At the r2SCAN+U level, NaHoNiWO6 [#4] (T/K = 600) shows an a-axis lattice thermal conductivity of a single 100 nm grain of 2.0 W/(m·K), a lattice thermal conductivity κL of an individual 100 nm crystallite along the b axis of 2.2 W/(m·K) and a c-axis lattice thermal conductivity of a single 100 nm grain of 1.6 W/(m·K).
According to r2SCAN, ZnSnGe2O6 [#15] (T/K = 300) has an a-axis lattice thermal conductivity of a single 100 nm grain of 1.1 W/(m·K), a lattice thermal conductivity κL of an individual 100 nm crystallite along the b axis of 0.70 W/(m·K) and a c-axis lattice thermal conductivity of a single 100 nm grain of 1.7 W/(m·K).
According to r2SCAN+rVV10, AgGaTe2 (silver gallium telluride) [#160] (T/K = 300) (remark: metallic, and in good metals electrons carry most of the heat; the lattice part leaves out scattering by electrons, so may be too high) has an a-axis lattice thermal conductivity of a single 100 nm grain of 1.2 W/(m·K), a lattice thermal conductivity κL of an individual 100 nm crystallite along the b axis of 1.2 W/(m·K) and a c-axis lattice thermal conductivity of a single 100 nm grain of 0.70 W/(m·K).
At the r2SCAN level, La4O4S3 [#38] (T/K = 300) shows an a-axis lattice thermal conductivity of a single 100 nm grain of 4.0 W/(m·K), a lattice thermal conductivity κL of an individual 100 nm crystallite along the b axis of 5.4 W/(m·K) and a c-axis lattice thermal conductivity of a single 100 nm grain of 1.9 W/(m·K).